Crystal  Space group  Method  Remark  Result
monoclinic LaKGeS4  P2_1  r2SCAN and r2SCAN+rVV10  signs depend on the cell's orientation  Pockels coefficient r22 -2.08 pm/V; Pockels coefficient r12 1.60 pm/V; Pockels coefficient r32 1.32 pm/V; Pockels coefficient r61 0.68 pm/V; Pockels coefficient r52 -0.61 pm/V; Pockels coefficient r43 0.39 pm/V
triclinic BiAs2S4  P1  r2SCAN and r2SCAN+rVV10  signs depend on the cell's orientation  Pockels coefficient r61 -4.53 pm/V; Pockels coefficient r32 3.97 pm/V; Pockels coefficient r21 -2.85 pm/V; Pockels coefficient r13 -2.59 pm/V; Pockels coefficient r23 2.06 pm/V; Pockels coefficient r53 -1.67 pm/V
monoclinic ordered Hf0.5Zr0.5S3  Pm  r2SCAN and r2SCAN+rVV10  signs depend on the cell's orientation  Pockels coefficient r23 0.05 pm/V; Pockels coefficient r51 0.04 pm/V; Pockels coefficient r21 -0.01 pm/V; Pockels coefficient r62 0.00 pm/V
Na2UTeO7  Ama2  r²SCAN  signs depend on the cell's orientation  Pockels coefficient r13 -1.59 pm/V; Pockels coefficient r51 -1.19 pm/V; Pockels coefficient r42 0.96 pm/V; Pockels coefficient r33 -0.62 pm/V; Pockels coefficient r23 0.03 pm/V
KBa2P5O15  Pc  r²SCAN  signs depend on the cell's orientation  Pockels coefficient r11 -0.87 pm/V; Pockels coefficient r13 -0.62 pm/V; Pockels coefficient r23 -0.49 pm/V; Pockels coefficient r53 0.47 pm/V; Pockels coefficient r33 0.47 pm/V; Pockels coefficient r42 -0.38 pm/V
triclinic SeF  P1  r2SCAN and r2SCAN+rVV10  signs depend on the cell's orientation  Pockels coefficient r31 1.18 pm/V; Pockels coefficient r32 0.72 pm/V; Pockels coefficient r23 0.56 pm/V; Pockels coefficient r52 -0.44 pm/V; Pockels coefficient r43 -0.13 pm/V; Pockels coefficient r41 -0.10 pm/V
orthorhombic lead tetraborate  Pmn2_1  r²SCAN  signs depend on the cell's orientation  Pockels coefficient r13 2.45 pm/V; Pockels coefficient r33 2.40 pm/V; Pockels coefficient r42 2.20 pm/V; Pockels coefficient r23 1.90 pm/V; Pockels coefficient r51 1.19 pm/V
Mg2HgSe3  Cc  r2SCAN and r2SCAN+rVV10  signs depend on the cell's orientation  Pockels coefficient r42 -2.98 pm/V; Pockels coefficient r13 -2.13 pm/V; Pockels coefficient r31 -1.30 pm/V; Pockels coefficient r53 0.66 pm/V
triclinic Al2ZnSeS3  P1  r²SCAN  signs depend on the cell's orientation  Pockels coefficient r41 1.66 pm/V; Pockels coefficient r52 1.64 pm/V; Pockels coefficient r63 1.50 pm/V; Pockels coefficient r51 -0.27 pm/V; Pockels coefficient r53 0.27 pm/V; Pockels coefficient r11 0.25 pm/V
Ge-fresnoite (barium titanium germanate)  P4bm  r²SCAN  signs depend on the cell's orientation  Pockels coefficient r51 6.03 pm/V; Pockels coefficient r13 2.82 pm/V; Pockels coefficient r33 -0.79 pm/V